formula, space group, theory, remark, result
CsAg2Br3, Immm, r²SCAN, -, cell volume V (12 atoms) 389.2 Å³
Cs3LiPb4, Cmcm, r²SCAN, -, cell volume V 1379 Å³; number of formula units Z 4; volume per atom 43.10 Å³
Cu3Ni, Pm-3m, EAM (force field), -, cell volume V 46.44 Å³; number of atoms in the cell 4
AlNbO4, P2/c, GGA-PBEsol, -, cell volume V (12 atoms) 120.2 Å³; volume per atom 10.02 Å³
CoCr3Mn, I4mm, r²SCAN, doubtful, cell volume V 128.4 Å³; number of atoms in the cell 10; volume per atom 12.84 Å³
GaN4Sc3, P4/mmm, GGA-PBE, -, cell volume V 89.46 Å³; number of formula units Z 1; volume per atom 11.18 Å³
Heusler Au2InTm, -, r²SCAN+rVV10, -, cell volume V 327.7 Å³; number of formula units Z 4; volume per atom 20.48 Å³
Pd2SbSr, Pna2_1, r²SCAN, -, cell volume V 357.0 Å³; number of atoms in the cell 16